First-principles data

Task: estimate the DFT (r2SCAN) result for CuGa2AsSe2 (Cmc21).
Answer: electron polaron coupling constant α 0.106, electron polaron binding energy E$_{p}$ 3.0 meV, electron polaron mass 0.071 m_e and average energy of the polar longitudinal-optic modes 28 meV

Task: estimate the r²SCAN+rVV10 and r²SCAN result for tetragonal double perovskite AgAuCl$_{6}$Cs$_{2}$.
Answer: electron polaron coupling constant α 0.995, electron polaron binding energy E$_{p}$ 13 meV, electron polaron mass 0.42 m_e, Fröhlich polaron coupling constant for holes 0.787, hole-polaron binding energy E$_{b}$ 10 meV and hole polaron effective mass 0.53 m_e

Task: estimate the r²SCAN+rVV10 and r²SCAN result for SrAl2Cl8 (I41/acd).
Answer: electron polaron coupling constant α 2.52, electron polaron binding energy E$_{p}$ 71 meV, electron polaron mass 0.74 m_e, Fröhlich polaron coupling constant for holes 12.9 and average energy of the polar longitudinal-optic modes 27 meV

Q: What does r²SCAN+rVV10 and r²SCAN give for AuBaBiSr (F-43m)?
A: The electron polaron coupling constant α is 0.294, the electron polaron binding energy E$_{p}$ is 3.9 meV, the electron polaron mass is 0.16 m_e and the average energy of the polar longitudinal-optic modes is 13 meV.

Task: estimate the r²SCAN+rVV10 and r²SCAN result for Bi$_{2}$S$_{2}$Se (R-3m).
Answer: electron polaron coupling constant α 0.728, electron polaron binding energy E$_{p}$ 17 meV, electron polaron mass 0.25 m_e, Fröhlich polaron coupling constant for holes 1.24, hole-polaron binding energy E$_{b}$ 30 meV and hole polaron effective mass 0.95 m_e

Q: What does DFT (r2SCAN) give for Ag$_{2}$BaS$_{3}$SeSi (P1)?
A: The electron polaron coupling constant α is 1.23, the electron polaron binding energy E$_{p}$ is 26 meV, the electron polaron mass is 0.34 m_e, the Fröhlich polaron coupling constant for holes is 1.56, the hole-polaron binding energy E$_{b}$ is 34 meV and the hole polaron effective mass is 0.59 m_e.

Q: What does r²SCAN+rVV10 and r²SCAN give for Cs$_{2}$Hg$_{3}$S$_{4}$ (Ibam)?
A: The electron polaron coupling constant α is 2.18, the electron polaron binding energy E$_{p}$ is 39 meV, the electron polaron mass is 0.47 m_e and the average energy of the polar longitudinal-optic modes is 17 meV.

Q: What does DFT (r2SCAN) give for Hf(CN2)2 (Pbcn)?
A: The electron polaron coupling constant α is 2.62, the electron polaron binding energy E$_{p}$ is 184 meV, the electron polaron mass is 1.9 m_e, the Fröhlich polaron coupling constant for holes is 2.98, the hole-polaron binding energy E$_{b}$ is 208 meV and the hole polaron effective mass is 2.6 m_e.

Task: estimate the r²SCAN+rVV10 and r²SCAN result for SiTe$_{2}$ (Ibam).
Answer: electron polaron coupling constant α 0.210, electron polaron binding energy E$_{p}$ 8.0 meV, electron polaron mass 0.39 m_e and average energy of the polar longitudinal-optic modes 38 meV

Task: estimate the r²SCAN+rVV10 and r²SCAN result for As$_{2}$Rb$_{2}$Sn (Ibam).
Answer: electron polaron coupling constant α 0.973, electron polaron binding energy E$_{p}$ 15 meV, electron polaron mass 0.22 m_e, Fröhlich polaron coupling constant for holes 2.48, hole-polaron binding energy E$_{b}$ 40 meV and hole polaron effective mass 1.9 m_e

Q: What does r²SCAN+rVV10 and r²SCAN give for CdSeTeZn (R3m)?
A: The electron polaron coupling constant α is 0.302, the electron polaron binding energy E$_{p}$ is 7.2 meV, the electron polaron mass is 0.095 m_e, the Fröhlich polaron coupling constant for holes is 0.695, the hole-polaron binding energy E$_{b}$ is 17 meV and the hole polaron effective mass is 0.61 m_e.

Q: What does DFT (r2SCAN) give for bridgmanite (MgSiO3) (Pnma)?
A: The electron polaron coupling constant α is 2.01, the electron polaron binding energy E$_{p}$ is 205 meV, the electron polaron mass is 0.66 m_e and the average energy of the polar longitudinal-optic modes is 99 meV.

Task: estimate the r²SCAN+rVV10 and r²SCAN result for AgBaSSe$_{2}$Y (Cmcm).
Answer: electron polaron coupling constant α 1.61, electron polaron binding energy E$_{p}$ 43 meV, electron polaron mass 0.83 m_e, Fröhlich polaron coupling constant for holes 1.55, hole-polaron binding energy E$_{b}$ 41 meV and hole polaron effective mass 0.71 m_e

Task: estimate the r²SCAN+rVV10 and r²SCAN result for Ag$_{2}$S$_{2}$SnTe (Imm2).
Answer: electron polaron coupling constant α 0.216, electron polaron binding energy E$_{p}$ 4.6 meV, electron polaron mass 0.088 m_e, Fröhlich polaron coupling constant for holes 0.479, hole-polaron binding energy E$_{b}$ 9.8 meV and average energy of the polar longitudinal-optic modes 21 meV

Q: What does DFT (r2SCAN) give for Y3CuSnS7 (P63)?
A: The electron polaron coupling constant α is 1.39, the electron polaron binding energy E$_{p}$ is 49 meV, the electron polaron mass is 0.96 m_e, the Fröhlich polaron coupling constant for holes is 1.59, the hole-polaron binding energy E$_{b}$ is 56 meV and the hole polaron effective mass is 1.4 m_e.

Task: estimate the DFT (r2SCAN) result for C$_{2}$O$_{6}$RbSm (C2/c).
Answer: electron polaron coupling constant α 4.84, electron polaron binding energy E$_{p}$ 248 meV, electron polaron mass 4.7 m_e, Fröhlich polaron coupling constant for holes 10.2 and average energy of the polar longitudinal-optic modes 48 meV

Task: estimate the DFT (r2SCAN) result for BaCa2V2O8 (R-3).
Answer: electron polaron coupling constant α 8.22 and average energy of the polar longitudinal-optic modes 51 meV

Task: estimate the r²SCAN+rVV10 and r²SCAN result for KBaPS4 (Pnma).
Answer: electron polaron coupling constant α 3.23, electron polaron binding energy E$_{p}$ 75 meV, electron polaron mass 1.6 m_e and average energy of the polar longitudinal-optic modes 22 meV

Task: estimate the DFT (r2SCAN) result for Ba$_{2}$BiO$_{6}$Sc (Fm-3m).
Answer: electron polaron coupling constant α 2.05, electron polaron binding energy E$_{p}$ 125 meV, electron polaron mass 0.81 m_e, Fröhlich polaron coupling constant for holes 3.75, hole-polaron binding energy E$_{b}$ 234 meV and hole polaron effective mass 4.8 m_e

Task: estimate the DFT (r2SCAN) result for γ-Ge3N4 (Fd-3m).
Answer: electron polaron coupling constant α 0.691, electron polaron binding energy E$_{p}$ 67 meV, electron polaron mass 0.48 m_e and average energy of the polar longitudinal-optic modes 96 meV

Q: What does DFT (r2SCAN) give for Ga$_{2}$S$_{3}$ (Imm2)?
A: The electron polaron coupling constant α is 0.722, the electron polaron binding energy E$_{p}$ is 26 meV, the electron polaron mass is 0.30 m_e, the Fröhlich polaron coupling constant for holes is 1.60, the hole-polaron binding energy E$_{b}$ is 61 meV and the hole polaron effective mass is 1.7 m_e.

Q: What does r²SCAN+rVV10 and r²SCAN give for HfSnO3 (R-3)?
A: The electron polaron coupling constant α is 2.31, the electron polaron binding energy E$_{p}$ is 165 meV, the electron polaron mass is 1.8 m_e, the Fröhlich polaron coupling constant for holes is 1.60, the hole-polaron binding energy E$_{b}$ is 114 meV and the hole polaron effective mass is 0.75 m_e.

Q: What does r²SCAN+rVV10 and r²SCAN give for AlSiTe (R-3m)?
A: The electron polaron coupling constant α is 0.246, the electron polaron binding energy E$_{p}$ is 9.2 meV, the electron polaron mass is 0.74 m_e, the Fröhlich polaron coupling constant for holes is 0.205, the hole-polaron binding energy E$_{b}$ is 7.6 meV and the hole polaron effective mass is 0.38 m_e.

Task: estimate the DFT (r2SCAN) result for calcium ferrite-type Al$_{2}$MgO$_{4}$.
Answer: electron polaron coupling constant α 2.05, electron polaron binding energy E$_{p}$ 184 meV, electron polaron mass 0.58 m_e and average energy of the polar longitudinal-optic modes 87 meV